When the (210) surface of orthorhombic platinum aluminum silicide (PtAlSi) [#64] is calculated with r2SCAN, the surface energy is 1.5 J/m^2.

We ran r2SCAN+rVV10 and r2SCAN on monoclinic AsPSb2Sr6 [#14] and found that its αe is 1.18, its polaron binding energy for electrons is 19 meV, its polaron-renormalized electron effective mass is 0.27 mₑ, its hole polaron coupling constant (Froehlich alpha) is 2.05, its polaron binding energy Ep (holes) is 35 meV and its polaron mass for holes is 1.1 mₑ.

When orthorhombic intermetallic TiNbMo5(100) surface [#42] (t_film = 7.9 Å) is calculated with PBEsol, the density of electronic states g(E) within roughly 0.2 eV on either side of the Fermi level is 1.125 states/eV per atom.

We ran r2SCAN+rVV10 with HSE06 band edges on the Zn(0001)/wurtzite-type ZnO(11−20) interface and found that its ΦBn is 0.00 eV.

We ran PBEsol+DMFT at 600 K with a fixed double counting on Ti2W8Fe5 [P42/mnm] (double counting: fixed, bands: pbesol, kelvin: 600) and found that its magnetic-ion contribution to the states at the poorer edge of the DMFT gap (0 if there is no gap or a wide band sets it) is 0.00 %.

We ran r2SCAN-L on rhombohedral nickel cobalt titanium oxide (NiCo2TiO6) [#146] (remark: doubtful: it includes the strain energy of another functional's geometry) and found that its heat of formation is -1.8 eV per atom.

We ran r2SCAN+rVV10 on SiC(110) [F-43m] with a ZrO2(100) [P42/nmc] overlayer and found that its interface separation energy is 2.33 J/m^2, its d_min (film–substrate) is 1.71 angstrom and its dipole-induced potential shift at the interface is -3.17 eV.

We ran r2SCAN on orthorhombic calcium hafnium ruthenium boride (CaHfRu6B4) [#47] and found that its Fermi-level DOS projected onto Ca 3d orbitals (per eV per Ca atom) is 0.089, its Fermi-level DOS projected onto Hf 5d orbitals (per eV per Hf atom) is 0.33, its Fermi-level DOS projected onto Ru 4d orbitals (per eV per Ru atom) is 0.96 and its Fermi-level DOS projected onto B 2p orbitals (per eV per B atom) is 0.12.

When orthorhombic intermetallic Zr6PtZn5 [#71] is calculated with r2SCAN, the bulk modulus is 121 GPa.

We ran r2SCAN+rVV10 on tetragonal As4Cd2GeSi [#82] and found that its cell volume per atom is 24 Å^3/atom.

We ran r2SCAN on Zr4Al [I4/m] and found that its c-axis resistivity–mean free path product is 10.79 10⁻¹⁶ Ω m².

We ran r2SCAN on V4MnCrAl2 [Pmmm] (2 + 2 superlattice) and found that its heat of formation is -0.1 eV per atom.

We ran r2SCAN on Mo4SnPb3O16 [R3] (remark: doubtful) and found that its average electron effective mass is 3.12 mₑ.

When NaGaI4 [I-4] is calculated with GW (G0W0@r2SCAN), the calculated VBM–CBM gap is 5.3 eV.

When trigonal BeCaHN [#156] is calculated with PBEsol, the Debye temperature from elastic constants is 702.6 K.

We ran r2SCAN on monoclinic intermetallic AgZn3Ga12 [#12] and found that its Fermi-level DOS projected onto Ag 4d orbitals (per eV per Ag atom) is 0.068, its Fermi-level DOS projected onto Zn 3d orbitals (per eV per Zn atom) is 0.012, its Fermi-level DOS projected onto Ga 4s orbitals (per eV per Ga atom) is 0.091 and its Fermi-level DOS projected onto Ga 4p orbitals (per eV per Ga atom) is 0.29.

We ran r2SCAN on La6IrIn3 [Pnnm] and found that its cell volume per atom is 32 Å^3/atom.

We ran MACE-MPA-0 (machine-learned potential) on tetragonal Au2MgMnN2Ni4 [#139] ((100) in-plane biaxial strain of -3%) (remark: not the ground state; without LO-TO splitting) and found that its highest Γ-point phonon frequency is 618 cm⁻¹.

We ran r2SCAN on orthorhombic intermetallic Cr2RhIr [#65] and found that its Drude plasma frequency is 5.14 eV, its Fermi-surface rms average of vF is 3.64 ×10⁵ m/s, its ρλ is 7.93 ×10⁻¹⁶ Ω m², its min. plasma freq. is 4.93 eV, its plasma frequency along the direction where it is highest is 5.39 eV and its figure of merit ρλ along the optimal transport axis is 6.78 ×10⁻¹⁶ Ω m².

We ran r2SCAN+rVV10 on TiO2(101) [P42/mnm] with a TaVO5(100) [Pnma] overlayer and found that its interface separation energy is 0.58 J/m^2, its d_min (film–substrate) is 1.81 angstrom and its dipole-induced potential shift at the interface is 0.61 eV.

We ran PBEsol on cubic cerium iridium boride (CeIr3B) [#221] ((001) in-plane biaxial strain of -2.4%) and found that its theoretical density is 16.50 g/cm^3, its average nearest-neighbor distance ⟨dNN⟩ is 2.250 angstrom, its shortest B–neighbor distance in the first coordination shell is 2.060 angstrom, its distance from B to its farthest first-shell neighbor is 2.157 angstrom and its out-of-plane strain ε⊥ for the (001) orientation is 2.188 %.

We ran r2SCAN and r2SCAN+rVV10 on monoclinic barium copper zirconium selenide (Ba2Cu2ZrSe5) [#12] and found that its high-frequency dielectric constant ε∞ is 9.54, its lattice contribution to the static dielectric constant is 21.3, its refractive index n is 3.09, its n_max − n_min is 0.555, its reflectance R (hν < Eg) is 0.261 and its electronic polarizability is 43.6 Å³ per formula unit.

When cubic silver scandium telluride (AgSc5Te8) [#216] is calculated with r2SCAN+rVV10, the square root of the per-axis mean-square displacement (MSD) of Ag at 298 K is 0.140 angstrom, the square root of the per-axis mean-square displacement (MSD) of Sc at 298 K is 0.123 angstrom and the square root of the per-axis mean-square displacement (MSD) of Te at 298 K is 0.120 angstrom.

When triclinic C28H40NiO2P2 [#2] is calculated with r2SCAN+rVV10, the average electron effective mass is 15.00 mₑ.

We ran r2SCAN on tetragonal calcium silver indium fluoride (CaAgInF6) [#102] (remark: signs depend on the cell's orientation) and found that its electronic contribution to the Pockels coefficient r13 is 0.58 pm/V, its electronic contribution to the Pockels coefficient r51 is 0.56 pm/V and its electronic contribution to the Pockels coefficient r33 is -0.15 pm/V.

We ran HSE06 on triclinic C10H12F6FeN4O6S2 [#2] and found that its calculated direct gap Eg^dir is 3.85 eV.

We ran r2SCAN on TlV2S4 [Imm2] and found that its E_above_hull is 31 meV per atom, its cohesive energy per atom is 4.31 eV per atom, its theoretical density is 4.91 g/cm^3 and its energy of formation including the spin-orbit interaction is -0.973 eV per atom.

When Ni2In-type barium hydride is calculated with r2SCAN (remark: has imaginary modes), the lowest phonon frequency ω_min (imaginary shown as negative) is -128 cm⁻¹, the maximum phonon frequency is 1079 cm⁻¹ and the maximum ωLO(Γ) is 1079 cm⁻¹.

When trigonal yttrium carbide (Y4C) [#164] is calculated with r2SCAN, the logarithmic volume derivative of the magnetic moment is 1.02 and the B is 47.0 GPa.

When C2/m CuAl(001) on Pnnm In4Se3(010) is calculated with r2SCAN+rVV10 (remark: this method failed a lab check: work of separation), the interface separation energy is 1.17 J/m^2.

We ran r2SCAN on LaIn3 [Pm-3m] and found that its (1/ρ)(dρ/dT) at room temperature is 0.34 % per K, its ρ(77 K) is 3.9 micro-ohm cm, its resistivity of a 8 nm nanowire along the most favorable of the three axes at room temperature is 34 micro-ohm cm, its current-weighted electron mean free path at room temperature is 7.4 nm, its Drude scattering time τ at room temperature is 7.6 fs and its κel at room temperature from the Wiedemann–Franz relation is 40 W/mK.

We ran r2SCAN on tetragonal intermetallic BaMgPt2In [#119] and found that its C11 is 105 GPa, its C12 is 52.8 GPa, its C13 is 68.5 GPa, its C33 is 126 GPa, its C44 is 26.3 GPa and its C66 is 21.5 GPa.